DFT results

Ti6Mn5In (Immm, no. 71) / r2SCAN meta-GGA / unit cell volume (24 atoms): 373.9 Å³ / volume per atom: 15.58 Å³
Pb3Zn2Te5 (Cm, no. 8) / DFT (PBEsol) / unit cell volume (Z = 2): 637.9 Å³
SrPdAuSi2 (F222, no. 22) / DFT-LDA / volume of the conventional unit cell: 366.1 Å³ / number of formula units Z: 4
LiScTaCoCu2Al3 (Pm, no. 6) / PET-OMat-S (machine-learned potential) / cell volume V: 137.2 Å³ / number of formula units Z: 1 / volume per atom: 15.24 Å³
Lu2S2Te (Immm, no. 71) / rev-vdW-DF2 / unit cell volume: 276.2 Å³ / number of formula units Z: 2
Cu7Au (P-6m2) / SevenNet-l3i5 (machine-learned potential) / cell volume (Z = 1): 101.7 Å³
AgBiP2Se6 (R-3, no. 148) / SCAN / unit cell volume (hexagonal axes, Z = 6): 1598 Å³ / volume per atom: 26.64 Å³
K3Ta2AsS11 (Cc, no. 9) / r2SCAN meta-GGA / unit cell volume (68 atoms): 1733 Å³